We ran r²SCAN on scheelite-type KReO₄ and found that its ν of the strongest IR band is 923 cm⁻¹, its intensity of the strongest infrared line is 949 km/mol, its ΣI_IR is 1838 km/mol and its highest polar longitudinal optical phonon frequency is 972 cm⁻¹.
We ran r2SCAN+rVV10 and r2SCAN on In2SeS [P3m1] and found that its ν of the strongest IR band is 143 cm⁻¹, its intensity of the strongest infrared line is 306 km/mol, its ΣI_IR is 640 km/mol and its highest polar longitudinal optical phonon frequency is 367 cm⁻¹.
We ran r²SCAN on Na2[B(OH)4]Cl [P4/nmm] and found that its ν of the strongest IR band is 3664 cm⁻¹, its intensity of the strongest infrared line is 1463 km/mol, its ΣI_IR is 5518 km/mol and its highest polar longitudinal optical phonon frequency is 3707 cm⁻¹.
We ran r²SCAN on AgBi₂VO₆ [R3] and found that its ν of the strongest IR band is 618 cm⁻¹, its intensity of the strongest infrared line is 4466 km/mol, its ΣI_IR is 12623 km/mol and its highest polar longitudinal optical phonon frequency is 740 cm⁻¹.
We ran r²SCAN on Cu₂ZnIn₂S₅ [Cm] and found that its ν of the strongest IR band is 234 cm⁻¹, its intensity of the strongest infrared line is 435 km/mol, its ΣI_IR is 2492 km/mol and its highest polar longitudinal optical phonon frequency is 351 cm⁻¹.
When ZnAl2Te3Se [P1] is calculated with r2SCAN+rVV10 and r2SCAN, the ν of the strongest IR band is 282 cm⁻¹, the intensity of the strongest infrared line is 460 km/mol, the ΣI_IR is 1887 km/mol and the highest polar longitudinal optical phonon frequency is 361 cm⁻¹.
We ran r2SCAN+U and HSE06 on NiTiTeO₆ [P-31c] and found that its ν of the strongest IR band is 328 cm⁻¹, its intensity of the strongest infrared line is 2886 km/mol, its ΣI_IR is 8606 km/mol and its highest polar longitudinal optical phonon frequency is 757 cm⁻¹.
We ran r²SCAN on glauberite Na₂Ca(SO₄)₂ and found that its ν of the strongest IR band is 1077 cm⁻¹, its intensity of the strongest infrared line is 1450 km/mol, its ΣI_IR is 6370 km/mol and its highest polar longitudinal optical phonon frequency is 1222 cm⁻¹.
We ran r2SCAN+rVV10 and r2SCAN on Sn₂SeS [Pmn2₁] and found that its ν of the strongest IR band is 171 cm⁻¹, its intensity of the strongest infrared line is 440 km/mol, its ΣI_IR is 2299 km/mol and its highest polar longitudinal optical phonon frequency is 295 cm⁻¹.
When BaAl₂Te₄ [I422] is calculated with r2SCAN+rVV10 and r2SCAN, the ν of the strongest IR band is 286 cm⁻¹, the intensity of the strongest infrared line is 945 km/mol, the ΣI_IR is 1823 km/mol and the highest polar longitudinal optical phonon frequency is 331 cm⁻¹.
When CsLiBr2 [P4/nmm] is calculated with r2SCAN+rVV10 and r2SCAN, the ν of the strongest IR band is 197 cm⁻¹, the intensity of the strongest infrared line is 426 km/mol, the ΣI_IR is 661 km/mol and the highest polar longitudinal optical phonon frequency is 374 cm⁻¹.
We ran r²SCAN on BaTeO₄ [P2₁/c] and found that its ν of the strongest IR band is 334 cm⁻¹, its intensity of the strongest infrared line is 379 km/mol, its ΣI_IR is 3345 km/mol and its highest polar longitudinal optical phonon frequency is 780 cm⁻¹.